DFT results

| Compound | Symmetry | Case | Method | Remark | Result |
|---|---|---|---|---|---|
| CaO3Sn | No. 74 | electron transport | HSE06 + spin-orbit coupling | - | Seebeck coefficient at 600 K (doping 1e+18 per cm³) -454 μV/K; Seebeck coefficient at 600 K (doping 1e+19 per cm³) -260 μV/K; Seebeck coefficient at 600 K (doping 1e+20 per cm³) -97 μV/K |
| B2O5Sr2 | No. 14 | hole transport | HSE06 + spin-orbit coupling | - | Seebeck coefficient at 600 K (doping 1e+18 per cm³) 752 μV/K; Seebeck coefficient at 600 K (doping 1e+19 per cm³) 554 μV/K; Seebeck coefficient at 600 K (doping 1e+20 per cm³) 355 μV/K; Seebeck coefficient at 600 K (doping 1e+21 per cm³) 151 μV/K |
| Ba2Ta2O7 | Cmcm | holes | HSE06 + spin-orbit coupling | - | Seebeck coefficient at 600 K (doping 1e+18 per cm³) 766 μV/K; Seebeck coefficient at 600 K (doping 1e+19 per cm³) 568 μV/K; Seebeck coefficient at 600 K (doping 1e+20 per cm³) 371 μV/K; Seebeck coefficient at 600 K (doping 1e+21 per cm³) 188 μV/K |
| YAgSn2Se4 | P2/m | electrons | r2SCAN + spin-orbit coupling | The undoped crystal's own electrons and holes change the coefficient by 10 μV/K or more up to 10¹⁸ per cm³ at 600 K and up to 10¹⁹ at 900 K, and the second set's often at heavier doping and lower temperature too. Those values, of which some even have their sign reversed, hang on the gap, and on giving electrons and holes the same relaxation time. r2SCAN usually makes a gap too narrow. HSE06 gives these bands a gap of 0.90 eV | Seebeck coefficient at 600 K (doping 1e+18 per cm³) -583 μV/K; Seebeck coefficient at 600 K (doping 1e+19 per cm³) -446 μV/K; Seebeck coefficient at 600 K (doping 1e+20 per cm³) -260 μV/K; Seebeck coefficient at 600 K (doping 1e+21 per cm³) -99 μV/K |
| beta-GeTe | - | electron transport | r2SCAN + spin-orbit coupling | The undoped crystal's own electrons and holes change the coefficient by 10 μV/K or more up to 10¹⁹ per cm³ at 300 K, up to 10²⁰ at 600 K and up to 10²⁰ at 900 K, and the second set's often at heavier doping and lower temperature too. Those values, of which some even have their sign reversed, hang on the gap, and on giving electrons and holes the same relaxation time. r2SCAN can close a real gap. HSE06 gives these bands a gap of 0.29 eV | Seebeck coefficient at 600 K (doping 1e+18 per cm³) 59 μV/K; Seebeck coefficient at 600 K (doping 1e+19 per cm³) -29 μV/K; Seebeck coefficient at 600 K (doping 1e+20 per cm³) -202 μV/K; Seebeck coefficient at 600 K (doping 1e+21 per cm³) -108 μV/K |
| GaLaO6Te | No. 163 | electron transport | r2SCAN + spin-orbit coupling | - | Seebeck coefficient at 600 K (doping 1e+18 per cm³) -518 μV/K; Seebeck coefficient at 600 K (doping 1e+19 per cm³) -322 μV/K; Seebeck coefficient at 600 K (doping 1e+20 per cm³) -146 μV/K; Seebeck coefficient at 600 K (doping 1e+21 per cm³) -35 μV/K |
| SrNb4O11 | P6322 | holes | HSE06 + spin-orbit coupling | - | Seebeck coefficient at 600 K (doping 1e+18 per cm³) 765 μV/K; Seebeck coefficient at 600 K (doping 1e+19 per cm³) 567 μV/K; Seebeck coefficient at 600 K (doping 1e+20 per cm³) 372 μV/K; Seebeck coefficient at 600 K (doping 1e+21 per cm³) 192 μV/K |
| As2HfO8Sr | No. 12 | electron transport | HSE06 + spin-orbit coupling | - | Seebeck coefficient at 600 K (doping 1e+18 per cm³) -627 μV/K; Seebeck coefficient at 600 K (doping 1e+19 per cm³) -430 μV/K; Seebeck coefficient at 600 K (doping 1e+20 per cm³) -237 μV/K; Seebeck coefficient at 600 K (doping 1e+21 per cm³) -72 μV/K |
| CaCl2-type Br2Ca | No. 58 | hole transport | r2SCAN + spin-orbit coupling | - | Seebeck coefficient at 600 K (doping 1e+18 per cm³) 673 μV/K; Seebeck coefficient at 600 K (doping 1e+19 per cm³) 476 μV/K; Seebeck coefficient at 600 K (doping 1e+20 per cm³) 291 μV/K; Seebeck coefficient at 600 K (doping 1e+21 per cm³) 164 μV/K |
| NaCl-type AsHo | - | hole transport | HSE06 | - | Seebeck coefficient at 600 K (doping 1e+18 per cm³) -10 μV/K; Seebeck coefficient at 600 K (doping 1e+19 per cm³) -10 μV/K; Seebeck coefficient at 600 K (doping 1e+20 per cm³) -8 μV/K; Seebeck coefficient at 600 K (doping 1e+21 per cm³) 25 μV/K |
| Ga3O7P | No. 160 | electron transport | HSE06 + spin-orbit coupling | - | Seebeck coefficient at 600 K (doping 1e+18 per cm³) -452 μV/K; Seebeck coefficient at 600 K (doping 1e+19 per cm³) -259 μV/K; Seebeck coefficient at 600 K (doping 1e+20 per cm³) -96 μV/K |
| ordered BaTe0.75Se0.25 | No. 65 | hole transport | HSE06 + spin-orbit coupling | - | Seebeck coefficient at 600 K (doping 1e+18 per cm³) 585 μV/K; Seebeck coefficient at 600 K (doping 1e+19 per cm³) 388 μV/K; Seebeck coefficient at 600 K (doping 1e+20 per cm³) 203 μV/K; Seebeck coefficient at 600 K (doping 1e+21 per cm³) 79 μV/K |